| crystal | symmetry | case | theory | remark | result | experiment |
|---|---|---|---|---|---|---|
| hexagonal YPt2Au3 | P6/mmm, no. 191 | - | r²SCAN | - | mean atomic volume 19 A^3/atom | - |
| Co2MnSi (110)/CrN (100) junction | - | - | r2SCAN+rVV10 | this method failed a lab check: work of separation | W_sep 2.26 J/m^2 | - |
| rhombohedral K2Zr(IO3)6 | R-3, no. 148 | - | r²SCAN | - | electron DOS mass mde 4.1 m0; effective density of states in the conduction band at 300 K 2.1e+20 cm⁻³; energy separation to the next conduction band 0.07 eV; effective mass of a hole (m*h) 4.2 m0; mdh* 4.3 m0; effective density of states in the valence band at 300 K 2.3e+20 cm⁻³ | - |
| tetragonal BaHfN2 | P4/nmm, no. 129 | V_Hf center, growth conditions giving the lowest defect formation energy | r2SCAN with HSE06 band edges | - | formation energy in the -3 charge state with the Fermi level at the valence band maximum 8.66 eV; formation energy in the -4 charge state with the Fermi level at the valence band maximum 10.32 eV | - |
| monoclinic Y3Ag2In4 | C2/m, no. 12 | - | r²SCAN | - | modulus of rigidity 38.7 GPa; modulus of elasticity in tension 98.0 GPa; Poisson's coefficient ν 0.26; D_calc 7.18 g/cm3; K 67.3 GPa; A^U 0.24 | - |
| cubic CaTi2Al20 | Fd-3m, no. 227 | - | r²SCAN | - | formation enthalpy -0.2 eV/atom | - |
| orthorhombic KAu2PSe4 | I222, no. 23 | at 4.5 gigapascals | SevenNet-l3i5 (machine-learned potential) | doubtful: it relaxed to a cell whose proportions differ from the given one's by over 8% | lowest zone-center optical phonon frequency (negative if imaginary) -34.88 cm⁻¹ | - |
| beta-FeB | Pnma, no. 62 | - | r2SCANh | - | G (polycrystalline average) 161 GPa; orientation-averaged Young's modulus 371 GPa; effective isotropic Poisson ratio 0.156; elastic stiffness coefficient c11 341 GPa; elastic stiffness coefficient c12 85.7 GPa; elastic stiffness coefficient c13 95.1 GPa | Young's modulus 588.4 GPa (orthorhombic), Poisson's ratio 0.15 |